Task: estimate the r²SCAN (on a learned potential's structures, which DFT didn't relax again where its forces were small, with any size correction from that potential's own relaxations) result for cubic TcIn<sub>3</sub>Ba<sub>4</sub>O<sub>12</sub> (Im-3m) (ion: H, by: interstitial, directions: 3).
Answer: 3D migration barrier of interstitial H 0.3 eV